Q: What does r²SCAN+rVV10 give for LiLaBi2 (P4/nmm)?
A: The formation energy is -0.90 eV/atom.

Task: estimate the HSE06 result for YTiO3F (C2/m).
Answer: calculated band gap 5.27 eV

Task: estimate the r²SCAN+rVV10 result for BaSb2S4 (P21).
Answer: density 4.31 g/cm³, energy above competing phases 55 meV/atom and cohesive energy 3.84 eV/atom

Q: What does LAK give for LaYLu2O6 (R32)?
A: The hole mass (harmonic mean over directions) is 0.893 m_e.